According to r²SCAN, AuSn (Fm-3m, #225) has a cell volume V (Z = 4) of 184.5 Å³.
According to GGA-PBEsol, Ca3Cr2O7 (I4/mmm, #139) (remark: not the ground state) has a cell volume V of 263.8 Å³, a number of atoms in the cell of 24 and a volume per atom of 10.99 Å³.